Simulation summary

compound, symmetry, theory, result
Cd16Zn16Se31S, Imm2, HSEsol, volume of the unit cell 3187 Å³; number of atoms in the cell 128
barium zirconium silicide BaZr4Si2, Pbcm, DFT (r2SCAN), conventional cell volume (56 atoms) 1417 Å³; volume per atom 25.31 Å³
intermetallic Ru2Sn3Pb, Fmm2, optB86b-vdW, conventional cell volume 483.7 Å³; number of atoms in the cell 24; volume per atom 20.16 Å³
lead tantalum selenide PbTaSe2, P-6m2, vdW-DF3-opt2, volume of the conventional unit cell 97.08 Å³; number of atoms in the cell 4
lanthanum gold zinc antimonide LaAuZnSb2, P3m1, PET-OMat-S (machine-learned potential), cell volume V 142.5 Å³; number of atoms in the cell 5
intermetallic TaAu5, P4/mmm, TM, cell volume (6 atoms) 102.6 Å³
NbO2, I41/amd, PET-OMat-S (machine-learned potential), volume of the conventional unit cell 148.3 Å³; number of formula units Z 4
intermetallic Zn7Rh, Fm-3m, OFR2, unit cell volume (Z = 4) 432.0 Å³
HgCd2S3, Imm2, DFT (r2SCAN), unit cell volume 306.6 Å³; number of atoms in the cell 12
Ti2Nb4Mo8AlAg, C2/m, DFT (r2SCAN), unit-cell volume (Z = 2) 518.7 Å³; volume per atom 16.21 Å³
lanthanum molybdenum oxide LaMoO5, P21/c, DFT (r2SCAN), unit cell volume (28 atoms) 458.9 Å³
Ag3In3Te5Se, Cm, DFT (r2SCAN), cell volume V (Z = 2) 635.2 Å³; volume per atom 26.47 Å³